DFT results

With HSE06, we obtain for manganese replacing lanthanum in melt-quenched amorphous La₂O₃ (remark: this method failed its lab check; a learned potential made the glass) a standard deviation over sites of the transition level above valence band (+2/+1) of 0.53 eV, a standard deviation over sites of the transition level above valence band (+1/0) of 0.41 eV, a standard deviation over sites of the transition level above valence band (0/-1) of 0.25 eV and a standard deviation over sites of the transition level above valence band (+2/0) of 0.09 eV.